First-principles data

| formula | symmetry | system | functional | result |
|---|---|---|---|---|
| In4SbP3 | P-43m | - | mBJ | hole mass (harmonic mean over directions) 0.185 m_e |
| Rh3InPbSe2 | R-3m | - | linear response in PBEsol | electron-phonon coupling λ 0.31 |
| UNi4B | P6/mmm | - | r2SCAN meta-GGA | density 10.98 g/cm³; energy above competing phases -32 meV/atom; cohesive energy 5.39 eV/atom; states at Fermi level 0.62 per eV per atom |
| Ac4C2Cl5 | C2/m | - | r2SCAN meta-GGA | density 6.14 g/cm³; energy above competing phases 15 meV/atom; cohesive energy 5.13 eV/atom; states at Fermi level 0.16 per eV per atom |
| barium aluminosilicate | P321 | temperature: 300 | Boltzmann equation in PET-MAD, on a structure that the potential relaxed and DFT didn't | share of the lattice thermal conductivity that is tunnelling between modes at 300 K by the Boltzmann equation in a learned potential 7 %; share of the heat-carrying phonons' scattering that is by four-phonon collisions at 300 K by the Boltzmann equation in a learned potential 12 %; free path beyond which half of the heat is carried at 300 K by the Boltzmann equation in a learned potential 8.6 nm |
| cesium hexachloroplumbate(IV) | Fm-3m | - | DFT (PBEsol) | lowest optical phonon at the zone centre (negative if imaginary) 43.51 cm⁻¹ |
| (100)-oriented tantalum arsenide surface | I41md | 6.8 Å thick film | DFT-LDA | surface energy 2.62 J/m2 |
| YGaN2 | P-4m2 | (001) plane strained biaxially by -3% | DFT (PBE) | hole mass (harmonic mean over directions) 1.375 m_e; energy relative to the unstrained cell 12.47 meV/atom; mean in-plane stress, positive in tension -4.603 GPa |
| Rb3BN2 | Pnnm | - | r²SCAN+rVV10 | formation energy -0.54 eV/atom |
| Si: the Si(001) surface with 3 P and 3 H added, and 2 Si removed, structure 3095c7 | - | - | PBEsol | energy from the start -0.83 eV |
| cupric oxide | P42/mmc | - | PW91 | density of states within about 0.4 eV of the Fermi level 0.568 states/eV per atom |
| AlB2-type NbB2 | P6/mmm | - | PET-MAD-S 1.6 (machine-learned potential) | lowest optical phonon at the zone centre (negative if imaginary) 404.4 cm⁻¹ |